cubic BeSe(110)/tetragonal MnO2(100) interface; r2SCAN+rVV10; work of separation W_sep: 1.58 J/m2; minimum interfacial distance: 1.54 Å; interface dipole potential step ΔV: -1.20 eV
Rb2CdOF2 (Immm); r2SCAN meta-GGA; magnetic moment: 0.00 μ_B/atom
Ba6Sb2PSe (P21/c, #14); r2SCAN+rVV10; occupation n_3p per P atom: 5.0; occupied P 3p band center relative to the Fermi level: -1.98 eV; occupation n_4p per Se atom: 5.5; occupied Se 4p band center relative to the Fermi level: -3.62 eV
SnHPO3 (Cc, #9); r2SCAN+rVV10 and r2SCAN; wavenumber ν̃ of the most intense IR line: 1019 cm-1; intensity of the strongest IR band: 715 km/mol; sum of infrared (IR) band intensities: 4528 km/mol; ωLO,max: 2455 cm-1